Simulation summary

Calculations on Zr2NbSe4 [C2/m] with r2SCAN yield a ⟨V_Bader⟩(Zr) of 14.4 Å³, a ⟨V_Bader⟩(Nb) of 15.9 Å³ and a ⟨V_Bader⟩(Se) of 27.9 Å³.

With r2SCAN+rVV10, we obtain for Zr3Si3TeSe2 [Cmm2] a volume of 20.0 A^3/atom.

With HSE06, we obtain for SrPd3Ge [Imma] a calculated E_g of 0.00 eV.

Calculations on WIr2Si2 [P-3m1] with r2SCAN yield a ρ(300 K) of 35.4 μΩ-cm.